First-principles data

r²SCAN predicts that ZrCoZn2 (No. 63) has a T_MF of 247 K and a maximum spin-wave velocity of 44 km s⁻¹. r²SCAN predicts that BaFe2Ga9 (P6/mmm) (remark: With all its spins parallel, the crystal lies 96 meV per spin above this order in r2SCAN, which is far more than in the model. So its spins don't follow the model, and none of these values can be relied on) has a T_MF of 330 K. r²SCAN gives Mg6MnS8 (No. 225) a T_MF of 11 K, a paramagnetic Curie–Weiss temperature of -33 K, a spin wave (SW) bandwidth W_SW of 3.8 meV and a maximum spin-wave velocity of 3.0 km s⁻¹. r²SCAN+rVV10 gives C6H4CoN4O2 (No. 19) a T_MF of 56 K, a paramagnetic Curie–Weiss temperature of 56 K and a spin wave (SW) bandwidth W_SW of 19 meV.